| formula | space group | theory | remark | result |
|---|---|---|---|---|
| triclinic C<sub>36</sub>H<sub>34</sub>O<sub>4</sub> | P-1 | r2SCAN+rVV10 | - | energy above hull (E<sub>hull</sub>) 165 meV atom⁻¹; E<sub>coh</sub> 5.10 eV/atom; crystal density 1.37 g/cm³ |
| Fe2Ni3Ag | P4/mmm | DFT-r2SCAN | doubtful: it relaxed to a cell whose proportions differ from the given one's by over 8% | isotropic aggregate V<sub>S</sub> 2.387 km s⁻¹; elastic Debye temperature θ<sub>D</sub> 347.0 K |
| Bi(SeO3)Cl | Pnma | DFT-HSE06 | - | calculated band gap 4.95 eV |
| hexagonal YCu<sub>3</sub>Al<sub>2</sub> | P6/mmm | DFT-r2SCAN | - | reflectivity (450 nm) 38 %; reflectivity (550 nm) 40 %; reflectivity (633 nm) 56 %; reflectivity (650 nm) 59 % |
| PtPd2Ga | Fmmm | DFT-PBEsol | - | density of states within about 0.4 eV of the Fermi energy 0.592 states/eV per atom; G<sub>H</sub> 51.03 GPa; E<sub>VRH</sub> 141.2 GPa; ω<sub>max</sub>(Γ) of the simulation cell 251.8 cm-1; VRH Poisson's ratio 0.383; speed of sound (longitudinal, polycrystalline) 4.446 km s⁻¹ |
| Rb2BiNpSe4 | P2/m | r2SCAN+rVV10 | - | magnitude of m<sub>s</sub>(Np) with SOC 3.59 μB |
| orthorhombic Zr<sub>2</sub>O | Pnnm | DFT-r2SCAN | - | average Bader charge of Zr 0.74 e; average Bader charge of O -1.48 e |
| rhombohedral BaZr<sub>4</sub>Te<sub>8</sub> | R-3m | r2SCAN+rVV10 | - | avg. Im ε<sub>inter</sub> for λ from 800 to 2500 nm 6.2 |
| Ca5YIn6 | Immm | DFT-r2SCAN | - | ħω_p (intraband, unscreened) 5.01 eV; unscreened plasma energy (minimum over polarisation directions) 4.75 eV; energy of the lowest-lying plasmon 11.79 eV; LSPR quality factor −ε′/ε″ (λ = 633 nm) 0.34; opaque-surface solar absorptance α<sub>sol</sub> 36 %; visible light transmittance of a 10 nm film 26 % |
| tetragonal LaAu<sub>4</sub>Al<sub>8</sub>Ge | I4/mmm | DFT-r2SCAN | - | formation energy -0.60 eV/atom |
| Ca2WO5 | C2 | DFT-r2SCAN | - | powder d<sub>eff</sub> 1.48 pm/V; maximum SHG coefficient d for parallel pump and harmonic polarizations 2.19 pm/V; Miller δ 0.104 pm/V |
| orthorhombic Cu<sub>3</sub>Si | Pmmn | DFT-r2SCAN | - | single-crystal elastic constant C11 284 GPa; single-crystal elastic constant C12 118 GPa; single-crystal elastic constant C13 121 GPa; single-crystal elastic constant C22 242 GPa; single-crystal elastic constant C23 119 GPa; single-crystal elastic constant C33 237 GPa |